DFT results

We ran r2SCAN on tetragonal Ga4ZnCu3Ca2 (space group P-4m2, no. 115) and found that its Im ε_inter at ħω = 0.5 eV is 53, its Im ε_inter at ħω = 0.75 eV is 39, its Im ε_inter at ħω = 1 eV is 25, its Im ε_inter at ħω = 1.25 eV is 18, its Im ε_inter at ħω = 1.5 eV is 17 and its Im ε_inter at ħω = 2 eV is 15.

We ran r2SCAN on BaCa2V2O8 (space group R-3) and found that its average on-site harmonic force constant for barium is 107 N/m, its average on-site harmonic force constant for calcium is 105 N/m, its average on-site harmonic force constant for vanadium is 808 N/m and its average on-site harmonic force constant for oxygen is 226 N/m.

We ran PBEsol on monoclinic BiSbTe2Se2 (space group C2/m, no. 12) (2:2 superlattice) and found that its average electron effective mass is 0.20 m_0.

We ran r2SCAN on orthorhombic PtV2Nb (space group Ama2, no. 40) and found that its DOS(EF) (with SOC) is 0.97 per eV per atom and its cohesive energy Ec including the spin-orbit interaction is 5.65 eV/atom.

When hexagonal K3Ta3O12B2 (space group P-62m, no. 189) is calculated with r2SCAN, the static dielectric constant is 41.1.

When rhombohedral Ga4Rh5Fe (space group R-3m, no. 166) is calculated with r2SCAN, the density ρ is 10.47 g/cm³, the energy above the lowest-energy combination of other phases is -1 meV/atom, the cohesive energy per atom is 4.98 eV/atom and the density of states at the Fermi level is 0.33 per eV per atom.

We ran r2SCAN + SOC on conduction-band electrons in orthorhombic Ga2GeO5 (space group Cmcm, no. 63) and found that its (S²σ/τ)_max at T = 600 K is 6.1 ×10¹⁰ W/(m K² s) and its (S²σ/τ)_max at T = 900 K is 11 ×10¹⁰ W/(m K² s).

We ran r2SCAN + SOC on triclinic AlAuTe2 (space group P-1, no. 2) and found that its spin splitting of the valence band is 0.00 meV, its VB spin-splitting coefficient α is 0.00 eV Å, its conduction-band spin splitting Δc is 0.00 meV and its conduction band spin splitting parameter αc is 0.00 eV Å.

We ran r2SCAN+rVV10 and r2SCAN on orthorhombic CaSr2P2 (space group Cmc2_1, no. 36) (remark: signs depend on the cell's orientation) and found that its piezoelectric strain constant d15 is 8.8 pC/N, its piezoelectric strain constant d24 is -2.8 pC/N, its piezoelectric strain constant d31 is 3.2 pC/N, its piezoelectric strain constant d32 is -4.3 pC/N and its piezoelectric strain constant d33 is 2.6 pC/N.

When tetragonal Rh2BaGe2 (space group I4/mmm, no. 139) is calculated with r2SCAN, the average on-site harmonic force constant for barium is 61 N/m, the average on-site harmonic force constant for rhodium is 193 N/m and the average on-site harmonic force constant for germanium is 166 N/m.

When melt-quenched amorphous Si-Ba-Al-B-O-N (cation ratio Si:Ba:Al:B = 84:6:5:5, N/(N+O) = 0.41) is calculated with r2SCAN+rVV10 (remark: a learned potential made the glass), the longitudinal sound velocity is 7.20 km s⁻¹ and the transverse speed of sound is 4.21 km s⁻¹.

We ran r2SCAN on monoclinic UTeO6 (space group P2_1/c, no. 14) and found that its stiffness matrix element C44 is 33.6 GPa, its stiffness matrix element C55 is 37.8 GPa, its stiffness matrix element C66 is 127 GPa, its stiffness matrix element C15 is 2.6 GPa, its stiffness matrix element C25 is 2.0 GPa and its stiffness matrix element C35 is -3.4 GPa.

When orthorhombic PdCa3 (space group Pnma, no. 62) is calculated with r2SCAN, the percent change in lattice parameter a per 1% change in volume is 0.13, the Δb/b (%) per 1% ΔV/V is 0.48 and the percent change in lattice parameter c per 1% change in volume is 0.39.

We ran r2SCAN with HSE06 band edges on a Ge-on-Ga antisite defect in α-Ga4GeO8 (Wyckoff position 4i (0.46, 0, 0.28), at the chemical potential limit that most favours the defect) and found that its formation energy (charge +1, Fermi level at VBM) is -2.88 eV and its formation energy (charge -1, Fermi level at VBM) is 4.76 eV.

We ran r2SCAN on pyrochlore Lu2Ti2O7 (space group Fd-3m) and found that its density ρ is 7.41 g/cm³, its energy above the lowest-energy combination of other phases is 19 meV/atom and its cohesive energy per atom is 7.04 eV/atom. Experimentally, Lu2Ti2O7 (Fd-3m) has a density of 7290 kg/m³.

We ran r2SCAN on tetragonal GaFe2Si (space group P4/mmm, no. 123) and found that its d ln M/d ln V is 2.57 and its bulk modulus under hydrostatic loading is 234 GPa.